CaLa12Ni6 [Im-3], species: O2; DFT-r2SCAN; energy given off on taking up O2 12.87 eV per molecule; mass that the first step takes up as O2 0.8 %